Computed values

Q: What does r2SCAN+U give for Pu<sub>7</sub>GeBr<sub>12</sub> (space group R-3, no. 148)?
A: The sizes of spin moments (with spin-orbit coupling, Ge) is 0.18 μB and the net spin moment (with spin-orbit coupling) is 39.02 μB per formula unit.

Task: estimate the r2SCAN+rVV10 with HSE06 band edges result for the N<sub>Ge</sub> defect in Sr<sub>2</sub>AlGeP (space group P2<sub>1</sub>/m, no. 11) (under the most favorable growth conditions for the defect).
Answer: formation energy with Fermi level in mid gap 3.18 eV

Q: What does r2SCAN+U give for CsRbWF<sub>6</sub> (space group P-31c, no. 163)?
A: The site moments (W) is 0.96 μB and the site moments (F) is 0.03 μB.

Task: estimate the r2SCAN meta-GGA result for Cu as a dilute alloying solute in Ni<sub>2</sub>HfSb (space group P6<sub>3</sub>/mmc, no. 194) (remark: it replaces Ni).
Answer: heat of solution at saturation 0.49 eV and change of volume 2.1 Å³ per solute atom